First-principles data

| compound | space group | functional | theoretical energy band gap [eV] |
|---|---|---|---|
| Ba2VO3N | Pnma | DD-r2SCANH with spin-orbit coupling | 5.37 |
| LiLa2SbO6 | P21/c | r2SCANh | 5.97 |
| Ce(HPO3)2 | P-3m1 | r2SCAN+rVV10 | 1.69 |
| Hf2SnSe5 | Pmmn | HSE06 | 1.66 |